{"formula": "cubic Nb6CrGa", "sg": "Pm-3, No. 200", "xc": "r2SCAN + spin-orbit coupling", "spin-only saturation magnetization μ₀M_s [T]": 0.07}
{"formula": "orthorhombic Mg2ZnSeS2", "sg": "Cmc21, No. 36", "xc": "r2SCAN", "formation energy relative to the convex hull [meV per atom]": 36, "cohesive energy [eV per atom]": 3.59, "D_calc [g cm⁻³]": 3.13}